trigonal CoPd$_{2}$Te$_{6}$ (P-31m, #162) | r2SCAN+rVV10 | formation energy: -0.30 eV per atom
tetragonal Sr$_{3}$AlO$_{4}$F (I4/mcm, #140) | HSE06 hybrid DFT | formation energy: -3.15 eV per atom
monoclinic GaAlO$_{3}$ (P2/m, #10) | HSE06 hybrid DFT (remark: doubtful: it includes the strain energy of another functional's geometry) | formation energy: -2.49 eV per atom
tetragonal UTcNi$_{2}$ (P4/mmm, #123) | r2SCAN meta-GGA | formation energy: -0.23 eV per atom
trigonal GaAl$_{3}$N$_{3}$Bi (P3m1, #156) | DFT-LDA | formation energy: -1.09 eV per atom
tetragonal Ce$_{2}$NiRh$_{5}$B$_{2}$ (I4/mmm, #139) | GGA-PBEsol | formation energy: -0.66 eV per atom
NiTc2O8 (P-3m1) | r2SCAN+U+rVV10 | formation energy: -1.49 eV per atom
SrZn2SnSi (I4mm) | r2SCAN meta-GGA | formation energy: -0.33 eV per atom
HgGa4As4S (R3m) | MACE-MPA-0 (machine-learned potential) | formation energy: -0.32 eV per atom
monoclinic Sn$_{2}$TiTe$_{5}$Se (Cm, #8) | HSE06 hybrid DFT (remark: doubtful: it includes the strain energy of another functional's geometry) | formation energy: -0.32 eV per atom
monoclinic K$_{2}$Sn$_{2}$S$_{5}$ (C2/c, #15) | r2SCAN+D4 | formation energy: -0.92 eV per atom
tetragonal SrLa$_{2}$GeN (P4/mmm, #123) | r2SCAN+rVV10 | formation energy: -1.00 eV per atom
orthorhombic Na$_{2}$AgP (Cmcm, #63) | PET-OMAD-S (machine-learned potential) | formation energy: -0.33 eV per atom
orthorhombic BeGaAlO$_{4}$ (Pnma, #62) | r2SCAN meta-GGA | formation energy: -2.80 eV per atom
C19H14Cl2O2 (P-1) | r2SCAN+rVV10 | formation energy: 0.01 eV per atom
rhombohedral tetraarsenic triselenide (R-3m, #166) | r2SCAN meta-GGA (remark: doubtful: it includes the strain energy of another functional's geometry) | formation energy: -0.05 eV per atom
SrTcN3 (C2/c) | r2SCAN meta-GGA | formation energy: -0.54 eV per atom
cubic MnFe$_{3}$ (Pm-3n, #223) | r2SCAN meta-GGA | formation energy: 0.12 eV per atom
GaWMoO6 (Pc) | r2SCAN+U | formation energy: -2.11 eV per atom
orthorhombic PbTiS$_{3}$ (Pnma, #62) | r2SCAN meta-GGA | formation energy: -1.15 eV per atom
monoclinic Ag$_{2}$MgGeSe$_{2}$Te$_{2}$ (C2, #5) | r2SCAN+SOC | formation energy: -0.41 eV per atom
CuNiMn4Se8 (F-43m) | r2SCAN meta-GGA | formation energy: -0.65 eV per atom
monoclinic Ni$_{3}$RuSi$_{4}$ (Pm, #6) | r2SCAN meta-GGA | formation energy: -0.53 eV per atom
Ba6FeCoC8 (P-1) | HSE06 hybrid DFT (remark: doubtful) | formation energy: 0.06 eV per atom